(3 3 1)-oriented Y2RuCu surface (space group Fm-3m)
functional: r²SCAN
E_surf: 1.3 J m⁻²

(01-15)-oriented TiW3 surface (space group R-3m)
functional: r²SCAN
E_surf: 3.3 J m⁻²

(0 1 0)-oriented LaRuSi2 surface (space group P21/m), 10.2 Å thick layer
functional: HSE06
remark: doubtful: it includes the strain energy of another functional's geometry
E_surf: 1.5 J m⁻²

WPt2 (space group Immm), (101) surface
functional: r²SCAN
E_surf: 2.2 J m⁻²

TaAs4O8F (space group P4mm), (210) surface
functional: r²SCAN
E_surf: 0.4 J m⁻²

(2 0 1)-oriented ZnGaTiN3 surface (space group P21)
functional: r²SCAN
E_surf: 1.6 J m⁻²

(10-10)-oriented Ca3Pt2In3 surface (space group P-62m), 12.7 Å thick layer
functional: optB88-vdW
remark: doubtful: it includes the strain energy of another functional's geometry
E_surf: 1.0 J m⁻²

(0 0 1)-oriented Mo4FeB3 surface (space group I4/mcm)
functional: r²SCAN
E_surf: 3.2 J m⁻²

(11-20)-oriented Zn2Mo3O8 surface (space group P63mc), terminated by O over half a layer of O and Mo
functional: r2SCAN+U
E_surf: 1.4 J m⁻²

BaCdPo2 (space group Pnma), (211) surface
functional: r2SCAN+rVV10
E_surf: 0.4 J m⁻²

SnSi3CGe3 (space group Amm2), (010) surface, 20.6 Å film
functional: PBEsol
remark: doubtful: the cells may differ in a second way, such as a distortion that only some of them made, so their differences needn't come from the stated change
E_surf: 0.5 J m⁻²

(1 0 0)-oriented W2Mo surface (space group I4/mmm), 11.0 Å thick layer
functional: HSE06
remark: doubtful: it includes the strain energy of another functional's geometry
E_surf: 4.4 J m⁻²